Calculated properties

[SevenNet-l3i5 (machine-learned potential)] In8P3Sb5 (C222): lowest optical phonon at the zone centre (negative if imaginary) = -33.36 cm⁻¹
[r²SCAN+U] CaCr2(P2O7)2 (P1) (remark: Some of its fitted couplings may be false, so none of these values can be relied on): Neel temperature = 9.6 K, mean field temperature = 17 K, Curie Weiss temperature = 8.9 K, magnon bandwidth = 4.5 meV, fastest magnon speed = 0.63 km/s, slowest magnon speed = 0.26 km/s
[HSE06] LiZn2GaSe4 (I-42m): calculated band gap = 2.8 eV
[r2SCAN] K2CAsPO7 (P2_1/m): calculated band gap = 4.8 eV
[r²SCAN+rVV10] UIBr2 (Cmcm): other spins edge below the valence band top = 1.85 eV, other spins edge above the conduction band bottom = 0.61 eV
[r²SCAN+U] SrLa3Mn3CrO12 (R3), T = 300 K: frequency below which heat is carried in 100 nm grains (50%) = 91 cm-1, frequency below which heat is carried in 100 nm grains (90%) = 385 cm-1
[r2SCAN] chalcopyrite zinc tin nitride: lowest optical phonon at the zone centre (negative if imaginary) = 141.4 cm⁻¹, mean lattice thermal conductivity at 300 K = 46.68 W/(m K), lattice thermal conductivity across the c axis at 300 K = 45.24 W/(m K), lattice thermal conductivity along the c axis at 300 K = 49.57 W/(m K), mean lattice thermal conductivity at 300 K with a single isotope of each element = 54.37 W/(m K)
[r2SCAN] Sc8CSe4S3 (R-3m): interband ε2 (0.5 eV) = 41, interband ε2 (0.75 eV) = 28, interband ε2 (1 eV) = 17, interband ε2 (1.25 eV) = 13, interband ε2 (1.5 eV) = 10, interband ε2 (2 eV) = 4.9
[r2SCAN] Ni3RhZn4 (Pmmm): resistivity times mean free path along worst axis = 17.9 ×10⁻¹⁶ Ω m²
[r2SCAN] Y3NiAl (Pnma): field gradient Vzz (Ni) = 2.18 ×10²¹ V/m², field gradient's asymmetry (Ni) = 0.56, quadrupole coupling size (Ni) = 8.55 MHz, highest NQR line (Ni) = 4.50 MHz, field gradient Vzz (Al) = 1.10 ×10²¹ V/m², field gradient's asymmetry (Al) = 0.31
[r2SCAN] Y4Co2Sn5 (C2/m): states at Fermi level with spin-orbit coupling = 0.46 per eV per atom
[r²SCAN+rVV10] C10H10ClCrNO3 (P-1): field gradient Vzz (N) = 2.28 ×10²¹ V/m², field gradient's asymmetry (N) = 0.37, quadrupole coupling size (N) = 1.13 MHz, highest NQR line (N) = 0.947 MHz, field gradient Vzz (Cr) = 7.01 ×10²¹ V/m², field gradient's asymmetry (Cr) = 0.11
[r2SCAN] CaCu3Sn4O12 (Im-3): calculated band gap = 1.7 eV
[r2SCAN] Ba3Hf2TiO9 (10-12) surface (P-3m1), outermost layer a half-occupied layer of O, subsurface Ba3Hf2TiO3, from the bulk band edges: surface electron affinity = 3.2 eV
[GFN1-xTB (tight binding)] ordered AlP0.5As0.5 (Pmc2_1), uniaxial strain ε = +0.5% along [100]: volume = 21 Å³/atom
[r2SCAN] GaAlP2 (R3m), (11-20) surface, ending in GaAlP2 over GaAlP2: empty surface states below conduction bottom = 0.42 eV, tensile surface stress averaged over directions = 0.6 N/m
[r²SCAN+rVV10 shifted to the HSE06 gap] Sr5As4 (Cmce): calculated onset above band gap = 0.44 eV, onset of direct absorption at 10 per μm = 2.70 eV, direct absorption at 589 nm = 5.3 per μm, efficiency of an ideal solar cell 0.5 μm thick by direct absorption = 20.2 %
[r²SCAN+SOC] FePd3B4 (Pmm2), ↑↑↓: net moment = 0.1 μB/atom
[r²SCAN+U] Ba2CoO4 (Cmcm): mean Bader basin volume (Ba) = 25.8 Å³, mean Bader basin volume (Co) = 9.2 Å³, mean Bader basin volume (O) = 17.3 Å³
[r²SCAN + spin-orbit coupling] SrAgSeF (P4/nmm): undoped Seebeck coefficient (900 K) = -475 μV/K
[r2SCAN] KNiAu3(CN)6 (P312): electron mass (in the ab plane) = 0.27 m_e, electron mass (along c) = 1.6 m_e
[r²SCAN+rVV10] amorphous 56ZnO·34SnO2·10WO3 (remark: a learned potential made the glass; this method failed its lab check; its conductivities tend to be low): Allen-Feldman thermal conductivity (600 K) = 0.858 W/(m K)
[r2SCAN] RbK2AsO4 (I-42m): distance to the next valence band = 0.02 eV
[r²SCAN+rVV10] C10H6N2O4S (P-1): mean electron mass = 3.00 m_e
[r2SCAN] Na6PbO5 (I4mm) (remark: signs depend on the cell's orientation): Pockels coefficient (r33) = -3.79 pm/V, Pockels coefficient (r13) = -0.25 pm/V, Pockels coefficient (r51) = -0.16 pm/V
[r2SCAN] Ca2CuAg (P2_1/m): electrons per atom (filled shells, Cu 3d) = 9.9, band centre from the Fermi level (filled shells, Cu 3d) = -2.83 eV, electrons per atom (filled shells, Ag 4d) = 9.9, band centre from the Fermi level (filled shells, Ag 4d) = -5.32 eV
[r²SCAN with HSE06 band edges] chalcopyrite GaAlAs2 (I-42d), Al vacancy, in the growth that favours it most (remark: further charges may be stable): formation energy with Fermi level at valence band top (charge +1) = 2.54 eV, formation energy with Fermi level at valence band top (charge 0) = 3.18 eV, formation energy with Fermi level at valence band top (charge -1) = 3.67 eV, formation energy with Fermi level at valence band top (charge -2) = 4.43 eV, formation energy with Fermi level at valence band top (charge -3) = 5.64 eV
[r2SCAN] MgCu2Si (Cmcm): interband ε2 (0.5 eV) = 43, interband ε2 (0.75 eV) = 25, interband ε2 (1 eV) = 21, interband ε2 (1.25 eV) = 22, interband ε2 (1.5 eV) = 22, interband ε2 (2 eV) = 20
[r2SCAN] MgBe2Se3 (Cc): electron mass (at 35° from the normal to the bc plane) = 0.32 m_e, electron mass (along b) = 0.34 m_e, electron mass (at 35° from c) = 0.58 m_e
[r2SCAN] Zr3CBi (Cmcm): mean Bader charge (Zr) = 1.29 e, mean Bader charge (C) = -2.27 e, mean Bader charge (Bi) = -1.59 e
[r2SCAN] Ca3SnO4 (P-1): net moment = 0.0 μB/atom
[r2SCAN] BiPdF6 (Fm-3m): unscreened plasma energy of free electrons = 1.94 eV, lowest plasmon = 1.57 eV, width of clear window above plasmon = 0.60 eV, sunlight absorbed by an opaque piece = 70 %, daylight through a 10 nm film = 87 %, mean interband ε2 from 800 to 2500 nm = 4.7